DFT results

Q: What does PET-OMATPES (a learned potential that was trained on r2SCAN), at its own relaxed structure and not DFT's give for TaFe2 (P63/mmc)?
A: The unit cell volume (Z = 4) is 160.9 Å³.

Task: estimate the hybrid DFT (HSE06) result for Cs2RbScF6 (Fm-3m).
Answer: volume of the conventional unit cell 844.2 Å³ and number of formula units Z 4

Q: What does DFT (r2SCAN) give for AuVS2 (R-3m)?
A: The cell volume V (hexagonal axes, 12 atoms) is 204.9 Å³ and the volume per atom is 17.07 Å³.

Task: estimate the DFT (r2SCAN) result for Sc2Sb (P4/nmm).
Answer: volume of the conventional unit cell 139.0 Å³ and number of formula units Z 2

Q: What does hybrid DFT (HSE06) give for PtAg2Cu3 (P2/m)?
A: The cell volume is 86.29 Å³ and the number of formula units Z is 1.

Q: What does rVV10 give for In8WSSe6 (P3m1)?
A: The unit-cell volume (16 atoms) is 470.1 Å³.

Q: What does DFT (r2SCAN) give for KMo3S3 (P63/m)?
A: The volume of the conventional unit cell (Z = 2) is 300.6 Å³.

Task: estimate the DFT (r2SCAN) result for NaLi2RhH6 (P-3m1).
Answer: volume of the unit cell 116.0 Å³ and number of formula units Z 1

Q: What does r2SCAN+rVV10 give for LiTl3O2 (C2/m)?
A: The unit-cell volume (Z = 4) is 465.6 Å³.

Q: What does DFT-PBE give for MnLi2Sn (Fm-3m)?
A: The volume of the conventional unit cell (16 atoms) is 266.4 Å³.

Q: What does r2SCAN+D3(BJ) give for NbPt2Se3Te3 (P3m1)?
A: The volume of the unit cell (Z = 1) is 214.8 Å³ and the volume per atom is 23.87 Å³.

Q: What does MACE-MPA-0 (machine-learned potential) give for BaRh2Ge2 (I4/mmm)?
A: The unit cell volume is 219.5 Å³, the number of atoms in the cell is 10 and the volume per atom is 21.95 Å³.